First-principles data

| crystal | space group | case | theory | result |
|---|---|---|---|---|
| AlNNb2 | P63/mmc | +1.2% biaxial strain in the (10-10) plane | PBEsol+DMFT | largest long-lived d-shell local moment in the paramagnetic state 0.085 Bohr magnetons; largest instantaneous d-shell magnetic moment 1.692 Bohr magnetons; mass enhancement factor 1.102 |
| Si2Ti | P6422 | - | PBEsol+DMFT | largest long-lived d-shell local moment in the paramagnetic state 0.068 Bohr magnetons; largest instantaneous d-shell magnetic moment 1.636 Bohr magnetons; mass enhancement factor 1.096 |
| HfSe2Te2Ti | P2/m | -2% uniaxial strain along [010] | PBEsol+DMFT | largest long-lived d-shell local moment in the paramagnetic state 0.120 Bohr magnetons; largest instantaneous d-shell magnetic moment 1.513 Bohr magnetons; mass enhancement factor 1.106 |
| CoNiAg4 | P4/mmm | - | PBEsol+DMFT | largest long-lived d-shell local moment in the paramagnetic state 1.812 Bohr magnetons; largest instantaneous d-shell magnetic moment 1.928 Bohr magnetons |